crystal  symmetry  case  theory  remark  result
ZrHfO4  Pc  vacancy–Mg defect pair (V_O–Mg_Hf), an ordered alloy  HSE  shallow levels aren't counted  lowest stable charge -4 e
NH4F  P-43m  -  r²SCAN+rVV10  -  bulk over shear modulus 2.07; longitudinal sound speed 7.19 km/s; transverse sound speed 3.90 km/s; mean sound speed 4.35 km/s; Debye temperature 726 K; minimum lattice thermal conductivity 2.6 W/(m K)
C26H26N2O3S  P1  -  r²SCAN+rVV10  -  electron density of states mass 10 m_e; effective density of conduction states at 300 K 8e+20 per cm³; distance to the next conduction band 0.78 eV; hole mass 18 m_e; hole density of states mass 12 m_e; effective density of valence states at 300 K 1.1e+21 per cm³
Sn3Zr5Mg  P63/mcm  -  r²SCAN  -  bulk modulus 105 GPa
GeS  P4/nmm  (103) surface, ending in S over Ge and S  r²SCAN+rVV10  -  outer atoms move out from slab middle (S) 0.17 Å
AuAg2Te3  Immm  -  r²SCAN  -  formation energy -0.02 eV/atom
ScBiO4  Cmmm  small electron polaron  r²SCAN  no self-trapped carrier was found  trapping energy 0.00 eV
YAu6Al  C2/m  -  r²SCAN  -  shear modulus 22.6 GPa; Young's modulus 64.0 GPa; Poisson ratio 0.41; density 14.7 g/cm³; hydrostatic bulk modulus 123 GPa; universal anisotropy index 2.5
Ti4NiS8  C2/m  (100) slab, 2 S termination above Ti  r²SCAN  -  work function 5.21 eV
Ra2NCl  R-3m  -  r²SCAN+rVV10  -  electron effective mass 0.54 m_e
Sn2Tm2O7  Fd-3m  -  r²SCAN shifted to the HSE06 gap  -  onset of direct absorption at 10 per μm 5.74 eV; direct absorption at 589 nm 0.00 per μm; efficiency of an ideal solar cell 0.5 μm thick by direct absorption 0.0 %
weberite-type InMgAg2F7  -  -  r²SCAN  -  highest mode slope 8.6 cm-1/GPa; highest mode Gruneisen parameter 1.10; least Gruneisen parameter of modes from 50 cm-1 -1.9; bulk modulus 72 GPa